First-principles data

BaCrTe3 (#57) / r2SCAN+rVV10 / magnetic polarization J 0.25 T / spin polarization P at the Fermi energy 55 %
Ir2InGa2 (#127) / r2SCAN meta-GGA / reflectivity at 450 nm 56 % / reflectivity at 550 nm 54 % / reflectivity at 633 nm 53 % / reflectivity at 650 nm 53 %
Mg2Fe3Sn (#166), 119Sn Mössbauer parameters / r2SCAN meta-GGA / Sn isomer shift relative to CaSnO3 or SnO2 1.60 mm/s / quadrupole splitting ΔEQ of Sn 1.44 mm/s / main component Vzz of the EFG tensor at Sn -17.4 ×10²¹ V/m² / EFG asymmetry (Sn) 0.00
Ba8PdAu2N (Cmmm) / r2SCAN meta-GGA / width of the energy range where the principal components of Re ε differ in sign 0.00 eV / avg. Im ε_inter for λ from 800 to 2500 nm 24
CdAs (#61) / r2SCAN meta-GGA / energy above the convex hull 11 meV per atom / cohesive energy Ec 2.13 eV per atom / mass density 6.49 g/cm^3 [experiment: density 6.63 g/cm³ (orthorhombic)]
KGaZrBr6 (#163) / r2SCAN+rVV10 shifted to the HSE06 gap / refractive index n (λ → ∞) 2.04 / high-frequency dielectric constant 4.16 / n at 589 nm 2.23 / static electronic birefringence 0.168 / Δn at 589 nm 0.323 / V-number 4.5
anti-Ruddlesden–Popper Ca4As2O (#139) / r2SCAN+rVV10 / mass density 3.47 g/cm^3 / formation energy ΔEcp relative to the most competing phases -54 meV per atom / cohesive energy Ec 4.53 eV per atom
WOF4 (#79) / r2SCAN meta-GGA / powder SHG coefficient 3.23 pm/V / maximum SHG coefficient d for parallel pump and harmonic polarizations 6.45 pm/V / Miller coefficient 0.690 pm/V